{"compound": "wurtzite BAs", "space_group": "P6₃mc, #186", "system": "(112̄0) slab, top layer BAs, then BAs", "method": "DFT-r2SCAN", "empty surface states below conduction bottom [eV]": 0.79, "tensile surface stress averaged over directions [N/m]": -0.3}
{"compound": "monoclinic CuNb₂O₆", "system": "(001) slab, top layer O, then 2 O", "method": "DFT-r2SCAN", "empty surface states below conduction bottom [eV]": 0.21, "tensile surface stress averaged over directions [N/m]": -0.1}